First-principles data

r2SCAN meta-GGA run on AgSbTe₂ [Fd3̄m] finished: unit cell volume (Z = 16) = 1815 Å³
r2SCAN+rVV10 run on La₂NiSi [Amm2] finished: unit cell volume = 190.6 Å³, number of atoms in the cell = 8
optPBE-vdW run on Pt₅SnSb [P4/mmm] finished: unit cell volume = 128.5 Å³, number of formula units Z = 1
r2SCAN meta-GGA run on Y₂FeZnC [P4/mmm] finished: unit cell volume = 89.30 Å³, number of formula units Z = 1, volume per atom = 17.86 Å³
DFT (PBEsol) run on HfTa₃Si₂ [Fmm2] finished: unit cell volume (Z = 4) = 391.2 Å³
r2SCAN meta-GGA run on Ta₂O₅ [Pmmn] finished: unit cell volume = 193.5 Å³, number of formula units Z = 2
r2SCAN meta-GGA run on Ti6Ni7Ga16 [Fm-3m] finished: unit cell volume = 1625 Å³, number of formula units Z = 4, volume per atom = 14.01 Å³
r2SCAN meta-GGA run on WTiGeSi₃ [P4/mmm] finished: unit cell volume (12 atoms) = 169.3 Å³, volume per atom = 14.11 Å³
DFT (PBEsol) run on TiTaC2 [R-3m] finished: unit cell volume (hexagonal axes, 12 atoms) = 125.7 Å³
rVV10 run on Nb₂WReS₈ [Pmm2] finished: unit cell volume = 228.9 Å³, number of formula units Z = 1
PET-OMat-S (machine-learned potential) run on MgTl2SiTe4 [I-42m] finished: unit cell volume = 527.3 Å³, number of formula units Z = 2
r2SCANh run on LaNb₃O₆ [P6₃22] finished: unit cell volume (Z = 2) = 271.0 Å³